Pt$_9$InGa$_2$ (P4/mmm) by DFT (r2SCAN) -> interband contribution to ε$_2$ at 3 eV 15, interband contribution to ε$_2$ at 5 eV 7.3
YSc5Al3 (P63/mcm) by DFT (r2SCAN) -> net spin moment 0.23 μ_B/atom
PrBS$_3$ (Pna2$_1$) by DFT (r2SCAN) -> effective mass of holes in the c direction 1.5 m₀, hole effective mass along [100] 4.0 m₀, hole effective mass along the b axis 4.6 m₀
CoFeAlO$_4$ (P4$_1$22), at 300 K by r²SCAN+U -> 100 × F$_{cubic}$/F$_{harmonic}$ at classical thermal displacements 14, 4ph percentage of the scattering rate of heat-carrying modes 3, percent of lattice heat conduction due to interband phonon tunneling 3
PbTe$_2$ (Pa-3) by hybrid DFT (HSE06) (remark: doubtful: it includes the strain energy of another functional's geometry) -> formation energy per atom -0.27 eV per atom
ordered IrIn$_{0.5}$Ga$_{0.5}$ (P4/mmm) by DFT-PBEsol -> C13 180.4 GPa, C33 287.0 GPa, C44 79.93 GPa, ν$_{VRH}$ 0.338, polycrystalline P-wave velocity 4.562 km/s, transverse elastic wave velocity in the polycrystal 2.257 km/s
ordered CdS$_{0.5}$Te$_{0.5}$ (Pmc2$_1$), (010) surface, 22.5 Å film by HISS+SOC -> theoretical band gap 1.69 eV
La$_4$PtO$_7$ (C2/m) by DFT (r2SCAN) -> C$_{46}$ -18.5 GPa
ordered SrMg$_{0.5}$Cd$_{1.5}$InSn (C2) by DFT-PBEsol -> average distance d$_{avg}$ from Mg to the 4 nearest atoms 2.871 angstrom, average distance d$_{avg}$ from Cd to the 4 nearest atoms 2.889 angstrom
NiHf4S8 (C2/m) by DFT (r2SCAN) -> mean atomic volume 19.9 Å^3/atom
Ag2ZnSiTe4 (I-4) by r²SCAN+rVV10 -> 1D u$_{rms}$(Ag) at 298 K 0.174 angstrom, 1D u$_{rms}$(Zn) at 298 K 0.141 angstrom, 1D u$_{rms}$(Si) at 298 K 0.110 angstrom, 1D u$_{rms}$(Te) at 298 K 0.127 angstrom
Cu2In2O5 (Pna21) by DFT (r2SCAN) -> formation energy relative to the convex hull 25 meV atom⁻¹, cohesive energy E$_c$ 4.32 eV per atom, density ρ 6.77 g/cm^3
RhSF (P3m1), Ni$_{Rh}$ by r²SCAN+rVV10 with HSE06 band edges (remark: further charges may be stable) -> E(+1/0) - E$_{VBM}$ 0.77 eV, E$_{CBM}$ - E(+1/0) 1.28 eV, E(0/-1) - E$_{VBM}$ 1.24 eV, E$_{CBM}$ - E(0/-1) 0.81 eV
BaCrO$_3$ (Pnma) by DFT (r2SCAN) -> formation energy per atom -2.64 eV per atom
Zn$_3$Sb$_2$Se$_6$ (I-43m), temperature: 900, bands: hse06, carriers: electrons, doping: 19 by perturbation theory (r²SCAN) -> optical dielectric constant (AMSET input) 6.3
MgAs$_4$ (P4$_1$2$_1$2), Si$_{As}$, site 8b at 0.07 0.68 0.8, in the growth that favours it most by r²SCAN with HSE06 band edges -> E$_{form}$ at the VBM (q = +1) 0.96 eV, E$_{form}$ at the VBM (q = 0) 1.15 eV, E$_{form}$ at the VBM (q = -1) 1.50 eV